With DFT (r2SCAN), we obtain for Co3Sn5Ge (#12) a stiffness matrix element C11 of 187 GPa, a stiffness matrix element C12 of 21.0 GPa, a stiffness matrix element C13 of 58.5 GPa, a stiffness matrix element C22 of 226 GPa, a stiffness matrix element C23 of 34.2 GPa and a stiffness matrix element C33 of 148 GPa.
Calculations on Ag6Al (#139) with DFT (r2SCAN) yield a stiffness matrix element C11 of 151 GPa, a stiffness matrix element C12 of 69.4 GPa, a stiffness matrix element C13 of 96.9 GPa, a stiffness matrix element C33 of 118 GPa, a stiffness matrix element C44 of 48.6 GPa and a stiffness matrix element C66 of 24.9 GPa.
With DFT (r2SCAN), we obtain for L21 UAu2In a stiffness matrix element C11 of 129 GPa, a stiffness matrix element C12 of 88.3 GPa and a stiffness matrix element C44 of 26.4 GPa.
With r2SCAN+U, we obtain for MgMn6O12 (#9) a stiffness matrix element C46 of 20.1 GPa.
With DFT (r2SCAN), we obtain for Zr4IrC2 (Cmcm) a stiffness matrix element C11 of 326 GPa, a stiffness matrix element C12 of 132 GPa, a stiffness matrix element C13 of 115 GPa, a stiffness matrix element C22 of 304 GPa, a stiffness matrix element C23 of 119 GPa and a stiffness matrix element C33 of 288 GPa.
With DFT (r2SCAN), we obtain for CaMnIn5 (#123) a stiffness matrix element C11 of 84.2 GPa, a stiffness matrix element C12 of 13.2 GPa, a stiffness matrix element C13 of 36.1 GPa, a stiffness matrix element C33 of 78.3 GPa, a stiffness matrix element C44 of 24.6 GPa and a stiffness matrix element C66 of 23.8 GPa.
Calculations on NiV2(PO4)3 (#2) with r2SCAN+U yield a stiffness matrix element C44 of 65.0 GPa, a stiffness matrix element C55 of 59.0 GPa, a stiffness matrix element C66 of 63.4 GPa, a stiffness matrix element C14 of 5.4 GPa, a stiffness matrix element C15 of -1.2 GPa and a stiffness matrix element C16 of 0.4 GPa.
Calculations on RuTeSe (#14) with DFT (r2SCAN) yield a stiffness matrix element C46 of -21.5 GPa.
With DFT (r2SCAN), we obtain for Tb(SO4)(OH) (#14) a stiffness matrix element C46 of -7.1 GPa.
Calculations on Ba3CrTi2O9 (C2/m) with r2SCAN+U yield a stiffness matrix element C44 of 108 GPa, a stiffness matrix element C55 of 108 GPa, a stiffness matrix element C66 of 120 GPa, a stiffness matrix element C15 of 18.7 GPa, a stiffness matrix element C25 of -16.9 GPa and a stiffness matrix element C35 of 1.5 GPa.
Calculations on CaY2Ge2 (#127) with DFT (r2SCAN) yield a stiffness matrix element C11 of 122 GPa, a stiffness matrix element C12 of 51.0 GPa, a stiffness matrix element C13 of 33.8 GPa, a stiffness matrix element C33 of 126 GPa, a stiffness matrix element C44 of 57.2 GPa and a stiffness matrix element C66 of 56.5 GPa.
Calculations on CaPt2Zn5 (#71) with DFT (r2SCAN) yield a stiffness matrix element C44 of 18.4 GPa, a stiffness matrix element C55 of 31.3 GPa and a stiffness matrix element C66 of 31.3 GPa.
Calculations on CaP2 (#14) with DFT (r2SCAN) yield a stiffness matrix element C46 of -6.0 GPa.
Calculations on BaMn(AsO4)2 (C2/m) with r2SCAN+U yield a stiffness matrix element C11 of 104 GPa, a stiffness matrix element C12 of 48.7 GPa, a stiffness matrix element C13 of 26.2 GPa, a stiffness matrix element C22 of 212 GPa, a stiffness matrix element C23 of 48.6 GPa and a stiffness matrix element C33 of 113 GPa.
With DFT (r2SCAN), we obtain for Li2CaHfF8 (#82) a stiffness matrix element C11 of 128 GPa, a stiffness matrix element C12 of 53.0 GPa, a stiffness matrix element C13 of 59.3 GPa, a stiffness matrix element C33 of 152 GPa, a stiffness matrix element C44 of 37.4 GPa and a stiffness matrix element C66 of 21.8 GPa.
With DFT (r2SCAN), we obtain for Hf2NiGe (#11) a stiffness matrix element C44 of 114 GPa, a stiffness matrix element C55 of 77.0 GPa, a stiffness matrix element C66 of 102 GPa, a stiffness matrix element C15 of -9.9 GPa, a stiffness matrix element C25 of 9.0 GPa and a stiffness matrix element C35 of -18.1 GPa.
With DFT (r2SCAN), we obtain for CaSO4 (#31) a stiffness matrix element C44 of 34.1 GPa, a stiffness matrix element C55 of 20.2 GPa and a stiffness matrix element C66 of 19.3 GPa.
Calculations on YRuGeSi (#11) with DFT (r2SCAN) yield a stiffness matrix element C46 of -4.5 GPa.
Calculations on EuH2 (Pnma) with DFT (r2SCAN) yield a stiffness matrix element C44 of 29.0 GPa, a stiffness matrix element C55 of 32.6 GPa and a stiffness matrix element C66 of 29.7 GPa.
With DFT (r2SCAN), we obtain for Zr3Rh2PdIn2Al (Amm2) a stiffness matrix element C11 of 150 GPa, a stiffness matrix element C12 of 113 GPa, a stiffness matrix element C13 of 123 GPa, a stiffness matrix element C22 of 214 GPa, a stiffness matrix element C23 of 96.7 GPa and a stiffness matrix element C33 of 226 GPa.
Calculations on Ba2CuZn2 (#12) with DFT (r2SCAN) yield a stiffness matrix element C44 of 10.0 GPa, a stiffness matrix element C55 of 9.3 GPa, a stiffness matrix element C66 of 5.5 GPa, a stiffness matrix element C15 of -2.1 GPa, a stiffness matrix element C25 of -1.1 GPa and a stiffness matrix element C35 of -3.0 GPa.
With DFT (r2SCAN), we obtain for SmPdHg (#189) a stiffness matrix element C11 of 133 GPa, a stiffness matrix element C12 of 81.9 GPa, a stiffness matrix element C13 of 77.4 GPa, a stiffness matrix element C33 of 107 GPa and a stiffness matrix element C44 of 33.2 GPa.
With DFT (r2SCAN), we obtain for La3B2N5 (#14) a stiffness matrix element C11 of 260 GPa, a stiffness matrix element C12 of 79.9 GPa, a stiffness matrix element C13 of 82.8 GPa, a stiffness matrix element C22 of 217 GPa, a stiffness matrix element C23 of 77.4 GPa and a stiffness matrix element C33 of 222 GPa.
With DFT (r2SCAN), we obtain for BaYInO4 (#14) a stiffness matrix element C44 of 49.1 GPa, a stiffness matrix element C55 of 68.3 GPa, a stiffness matrix element C66 of 42.8 GPa, a stiffness matrix element C15 of -15.6 GPa, a stiffness matrix element C25 of -8.2 GPa and a stiffness matrix element C35 of 8.5 GPa.